Formula; Symmetry; System; Functional; Remark; Result
Y8BiAs3Te4; R-3m; -; r2SCAN+rVV10; -; g(EF) 0.37 per eV per atom
NaAgZr2F11; P-1; -; r²SCAN; -; asymptotic Curie temperature 0.92 K
La2Pd3InGa4; P-4m2; -; r²SCAN; -; "optical reflectivity R at 450 nm 47 %; optical reflectivity R at 550 nm 54 %; optical reflectivity R at 633 nm 56 %; optical reflectivity R at 650 nm 57 %"
CaMg14CrO16; Pmmm; -; r2SCAN+U; -; "EFG tensor eigenvalue Vzz for Ca -4.38 ×10²¹ V/m²; EFG asymmetry (Ca) 0.08; unsigned quadrupole coupling constant (QCC) of Ca 4.32 MHz; Ca NQR frequency ν_NQR (highest line) 0.926 MHz; EFG tensor eigenvalue Vzz for Cr 5.39 ×10²¹ V/m²; EFG asymmetry (Cr) 0.83"
xenotime YPO4; I41/amd; -; r²SCAN; -; "Debye-averaged speed of sound 4.26 km s⁻¹; maximum sound velocity over all directions 9.40 km s⁻¹; minimum acoustic velocity v_min over all propagation directions 2.03 km s⁻¹; longitudinal acoustic impedance of the polycrystalline aggregate 31.7 MRayl; κ_min (Cahill, 300 K) 1.28 W m⁻¹ K⁻¹"
X2-Sc2SiO5; C2/c; -; r2SCAN0; -; calculated electronic band gap 7.60 eV
CoNi2Cu; P4/mmm; double counting: fixed, kelvin: 600; PBEsol+DMFT at 600 K with a fixed double counting; -; "minimum of the magnetic-ion character at the VBM and at the CBM (DMFT, 0 if gapless or if the gap is set by a wide band) 0.00 %; average long-lived magnetic moment of the Co atoms from DMFT 1.50 μB"
Sr2Rh3Ge2; Pmma; -; r²SCAN; -; "4d-projected electron count per Rh site in the occupied bands 8.6; occupied Rh 4d band center relative to the Fermi level -2.26 eV; 4s-projected electron count per Ge site in the occupied bands 1.5; occupied Ge 4s band center relative to the Fermi level -8.94 eV; 4p-projected electron count per Ge site in the occupied bands 3.1; occupied Ge 4p band center relative to the Fermi level -3.07 eV"
CsIn(HPO4)2; P21/c; -; r²SCAN; -; "convex hull distance ΔE_hull 0.0 meV atom⁻¹; E_coh per atom 4.77 eV per atom; density 4.01 g cm⁻³"
Li2Ca3Zn2P4; C2/m; -; r2SCAN+rVV10; -; "density 2.99 g cm⁻³; energy relative to the most stable decomposition products 62 meV atom⁻¹; E_coh per atom 3.47 eV per atom"
Sb2SeS2; R-3m; -; HSE06 with spin–orbit coupling; -; "undoped electrical conductivity over relaxation time at 600 K 0.0047 ×10¹⁸ per Ω m s; undoped electrical conductivity over relaxation time at 900 K 0.11 ×10¹⁸ per Ω m s"
KCeCdBr6; P-31c; -; r2SCAN+U; -; "convex hull distance ΔE_hull 33 meV atom⁻¹; density 3.83 g cm⁻³"
MgZnSe2; Pmn21; -; r2SCAN and r2SCAN+rVV10; signs depend on the cell's orientation; "ionic Pockels coefficient r13 0.11 pm/V; ionic Pockels coefficient r51 -0.11 pm/V; ionic Pockels coefficient r23 0.13 pm/V; ionic Pockels coefficient r42 0.15 pm/V; ionic Pockels coefficient r33 -0.02 pm/V"
K4Pd2S3O3; Cm; -; r2SCAN+rVV10; -; alloy formation enthalpy from the C2/m parent compounds K2PdO3 and K2PdS3 90.36 meV atom⁻¹
CaNi; R-3m; -; r2SCAN+rVV10; -; "bare Drude plasma energy 3.73 eV; smallest principal Drude plasma energy ħω_p 3.53 eV; Q_LSP (−ε′/ε″) at 633 nm 0.08; solar absorptance αs (opaque) 45 %; light transmittance τv of a 10 nm layer 37 %; average interband ε₂ between 800 and 2500 nm 21"
NaGa3O2F6; P-3m1; -; r2SCAN shifted to the HSE06 gap; -; "n(0) 1.50; high-frequency dielectric constant 2.25; index of refraction n for 589 nm light 1.51; long-wavelength refractive-index anisotropy 0.053; birefringence at 589 nm 0.055; νd 75"
Zn8S7Se; P3m1; -; GGA-PBEsol; -; "lowest Γ-point phonon frequency excluding acoustic modes (imaginary reported as negative) 31.08 cm-1; mean κ_lat (T = 300 K) 19.01 W m⁻¹ K⁻¹; phonon thermal conductivity κph in the plane normal to c at room temperature 20.84 W m⁻¹ K⁻¹; c-axis lattice thermal conductivity at room temperature 15.35 W m⁻¹ K⁻¹; directionally averaged lattice thermal conductivity at room temperature without isotope scattering 20.32 W m⁻¹ K⁻¹"
Fe5Ni7; C2/m; -; PBEsol+DMFT; -; "maximum dynamically screened moment of a d shell in the paramagnetic state 2.172 μB; max. d-shell μ_inst 2.542 μB"
Zr2Ru5Si2Sb; P4/mbm; -; r²SCAN; -; N(EF) with SOC 0.33 per eV per atom
Ti2Se; P63/mmc; -2.4% biaxial strain in the (0001) plane; r²SCAN; -; strain along the (0001) plane normal 1.455 %
LaAg2Zn(10-10) slab; R-3m; 7.9 Å film; optB88-vdW; -; average DOS within approximately ±0.2 eV of the Fermi level 0.766 states/eV per atom
Fr2FeS2; Ibam; -; r2SCAN+rVV10; -; magnetic moment 0.80 μ_B/atom
CuNiF7; P-1; -; r2SCANh; -; magnetic moment 0.00 μ_B/atom
TiPN3; P-1; -; r²SCAN; -; bulk modulus of elasticity 228 GPa
HgBeS2; Pna21; -; r2SCAN shifted to the HSE06 gap; -; "calculated onset–gap separation (E_onset − E_gap) 0.06 eV; direct absorption onset at α = 10 μm⁻¹ 3.54 eV; direct absorption coefficient at 589 nm 0.00 per μm; ideal PCE at 0.5 μm absorber thickness (direct transitions only) 9.6 %"
La(OH)2Cl; Pnma; -; r2SCAN shifted to the HSE06 gap; -; "n(0) 1.80; high-frequency dielectric constant 3.24; index of refraction n for 589 nm light 1.82; long-wavelength refractive-index anisotropy 0.019; birefringence at 589 nm 0.020; νd 51"
Hf2PdAg3; P4mm; -; PET-OMAD-S (machine-learned potential); without LO-TO splitting; highest-frequency Γ mode without LO–TO splitting 168 cm-1
K4Zr5O12; P-3m1; -; r²SCAN; -; "convex hull distance ΔE_hull 0.0 meV atom⁻¹; E_coh per atom 6.33 eV per atom; density 4.34 g cm⁻³"
AgP3O8; C2/m; -; r²SCAN; has imaginary modes; "lowest phonon frequency ω_min (imaginary shown as negative) -91 cm-1; maximum phonon frequency 1310 cm-1; frequency of the highest longitudinal optical (LO) mode at the Γ point 1309 cm-1"
Ca2Si3O8; C2/m; -0.5% biaxial strain in the (001) plane; HSE; -; "calculated minimum vertical band gap 6.694 eV; median photon energy of the optical transitions 14.96 eV; E_strained − E_unstrained 0.490 meV atom⁻¹; ⟨σ∥⟩ (tension positive) -1.262 GPa"
PbCdF6; R-3; -; r²SCAN; -; "mh (∥ ab) 2.8 m0; c-axis hole mass mh,c 1.7 m0"
CrIr2; Pnma; -; r²SCAN; -; incompressibility 268 GPa